DFT results

Within PBEsol+DMFT, CoGaMg (P4/nmm) is found to have a largest persistent d-electron local moment in the paramagnet of 0.112 Bohr magnetons, a max. instantaneous d moment of 1.362 Bohr magnetons and a quasiparticle mass enhancement 1/Z of 1.272.

TiVWFe9 (R3m) was studied in PBEsol+DMFT, where its largest persistent d-electron local moment in the paramagnet equals 0.719 Bohr magnetons, its max. instantaneous d moment equals 1.903 Bohr magnetons and its quasiparticle mass enhancement 1/Z equals 1.770.